{"compound": "Cs3 O8 P2 Tm1", "space_group": "No. 164", "method": "r2SCAN", "electron effective mass m* [m₀]": 0.52}
{"compound": "CrB-type vanadium monoboride", "system": "for T = 600 K", "method": "r2SCAN", "third- to second-order force ratio F3/F2 in percent at classical thermal displacements": 14, "percentage share of four-phonon interactions in the scattering of heat-conducting phonons": 3, "off-diagonal contribution to lattice thermal conductivity in percent": 0.00}
{"compound": "Ba2UNpS6", "space_group": "P21/c", "method": "r²SCAN+rVV10", "site-projected magnetic moment of U [μB]": 1.38, "site-projected magnetic moment of Np [μB]": 3.44}
{"compound": "As3 Cd2 Sb1 Sn2", "space_group": "No. 5", "system": "H interstitial (H_{i})", "method": "a hydrogen-like model (on r²SCAN+rVV10's band mass)", "remark": "a hydrogen-like estimate", "energy separation between the deepest defect level and the nearest band edge [eV]": 0.00, "defect donor level below the conduction band edge [eV]": 0.00}
{"compound": "cubic CsF(110)/orthorhombic Ag2SeO4(011) heterointerface", "method": "r²SCAN+rVV10 with HSE06 band edges", "valence band discontinuity ΔEv (positive if higher in CsF) [eV]": -1.44, "conduction band discontinuity ΔEc (positive if higher in CsF) [eV]": 3.87}
{"compound": "Cr1 F2 Na5 O8 P2", "space_group": "No. 147", "method": "HSE06", "max. abs. magnetic moment per Cr atom (within atomic spheres) [μB]": 2.43}
{"compound": "Ag3 Ca1", "space_group": "No. 166", "method": "r2SCAN", "bulk modulus [GPa]": 69}
{"compound": "In1 Na1 O1 Se1", "space_group": "No. 26", "method": "r2SCAN", "valence-band separation Ev1 − Ev2 [eV]": 0.00}
{"compound": "Ba2Cu(BO3)2", "space_group": "C2/m", "system": "at 600 K", "method": "r2SCAN", "third- to second-order force ratio F3/F2 in percent at classical thermal displacements": 21, "percentage share of four-phonon interactions in the scattering of heat-conducting phonons": 27, "off-diagonal contribution to lattice thermal conductivity in percent": 21}
{"compound": "F7 Sm1 Zr1", "space_group": "No. 14", "method": "r2SCAN", "density-of-states mass of conduction electrons [m₀]": 11, "CB effective density of states at room temperature [cm^-3]": 9.1e+20, "energy separation to the next conduction band [eV]": 0.00, "hole effective mass mp* [m₀]": 28, "density of states effective mass of holes [m₀]": 19, "effective valence band density of states (300 K) [cm^-3]": 2e+21}
{"compound": "Mn2 Na3 S6 Ta1", "space_group": "No. 12", "method": "r2SCAN", "E above hull [meV atom⁻¹]": 19, "cohesive energy Ec [eV atom⁻¹]": 4.21, "density [g/cm³]": 3.94, "ΔHf (incl. SOC) [eV atom⁻¹]": -1.257}
{"compound": "Al3 As7 Ga3 In1", "space_group": "No. 160", "method": "PET-OMAD-S (machine-learned potential)", "ΔHf [eV atom⁻¹]": -0.3}